Simulation summary

r2SCAN predicts that W (space group Im-3m) has a conventional cell volume (2 atoms) of 31.82 Å³.
r2SCAN predicts that hexagonal SnNbTiB₃ (space group P6̄m2, #187) has a conventional cell volume (Z = 2) of 143.0 Å³.
r2SCAN+rVV10 gives hexagonal Zn₃K₂CsAs₃ (space group P6₃/mcm, #193) a conventional cell volume of 494.6 Å³, a number of atoms in the cell of 18 and a volume per atom of 27.48 Å³.
sX-LDA gives cubic In₂Ir (space group Fm3̄m, #225) a conventional cell volume (12 atoms) of 247.3 Å³.